Computed values

| crystal | space group | system | theory | formation energy at the VBM for charge state -2 [eV] |
|---|---|---|---|---|
| AgBO$_{2}$ (silver metaborate) | Cc | carbon-for-oxygen substitution ($\mathrm{C_{O}}$), site 4a at 0.26 0.14 0.73, in equilibrium with the phases into which the crystal would decompose | r2SCAN with HSE06 band edges | 13.11 |